First-principles data

According to r2SCAN+rVV10, C14H14CdN4O4 (Iba2, orthorhombic) has a conduction-band effective mass of 7.00 m0.
At the HSE06+D3(BJ) level, ordered SnS0.5Te0.5Se (Cm, monoclinic) shows a conduction-band effective mass of 0.41 m0.
At the TM level, the barium tin sulfide BaSn2S3 (P-3m1, trigonal) shows a conduction-band effective mass of 0.24 m0.
According to PBEsol+D3(BJ), C6H4S4 (P-1) (at 0.5 GPa) (remark: doubtful) has a conduction-band effective mass of 2.91 m0.
At the r2SCAN+rVV10 level, CdSe (cadmium(II) selenide) (I4/m, tetragonal) shows a conduction-band effective mass of 0.16 m0. Experimentally, CdSe (P63mc) has an electron mass of 0.13 m_e (at Γ).
According to r²SCAN, the iron silicide Fe2Si3 (P-4c2, tetragonal) has a conduction-band effective mass of 2.20 m0.
At the rev-vdW-DF2 level, SnRaCl3F3 (P1, triclinic) shows a conduction-band effective mass of 0.56 m0.
At the r2SCAN+U level, the manganese niobium oxide MnNb4O12 (P1, triclinic) shows a conduction-band effective mass of 5.00 m0.
According to r2SCAN+rVV10, C5H4CoNO3P (P2_1/c, monoclinic) has a conduction-band effective mass of 5.00 m0.
At the r²SCAN level, the lithium cerium scandium selenide Li4CeSc3Se8 (R-3m, rhombohedral) shows a conduction-band effective mass of 0.71 m0.
At the r2SCAN-L level, SnTi2PbSrO8 (Cm, monoclinic) (remark: doubtful) shows a conduction-band effective mass of 4.34 m0.
At the r2SCAN+rVV10 level, the rubidium gallium selenide Rb2Ga2Se3 (C2/m, monoclinic) shows a conduction-band effective mass of 0.30 m0.
At the rVV10 level, C6H4ClN3 (P-1) (remark: doubtful) shows a conduction-band effective mass of 3.71 m0.
At the r2SCAN+rVV10 level, the sodium cerium actinium sulfide Na2CeAcS4 (P2/m, monoclinic) shows a conduction-band effective mass of 9.90 m0.
According to r²SCAN, Li2PaNpO6 (R-3) has a conduction-band effective mass of 13.00 m0.
According to r2SCAN+rVV10, C6H3N3O9 (P2_1, monoclinic) has a conduction-band effective mass of 9.00 m0.
According to sX-LDA, Cs2NiBrCl5 (I4mm) (remark: doubtful: the cell may not be fully relaxed) has a conduction-band effective mass of 1.08 m0.
According to r²SCAN, LiZnAsO4·H2O (Pna2_1, orthorhombic) has a conduction-band effective mass of 0.49 m0.
According to r²SCAN, the lithium scandium gallium sulfide Li4Sc3GaS8 (R-3m, rhombohedral) has a conduction-band effective mass of 0.38 m0.
At the SCAN+rVV10 level, ordered RhSbSe0.25S0.75 (R3, rhombohedral) (ε_biax = +1.5% in the (0001) plane) (remark: doubtful) shows a conduction-band effective mass of 1.74 m0.
According to r2SCAN+rVV10, C28H18N6O10Zn2 (P-1, triclinic) has a conduction-band effective mass of 4.50 m0.
At the r2SCAN+U level, HfNiTeO6 (P-31c, trigonal) shows a conduction-band effective mass of 0.52 m0.
According to r2SCAN+rVV10, C4H4KN3O5 (P2_1/c, monoclinic) has a conduction-band effective mass of 4.20 m0.
According to mBJ, ordered Cd0.75Zn0.25Te (R3m, rhombohedral) has a conduction-band effective mass of 0.15 m0.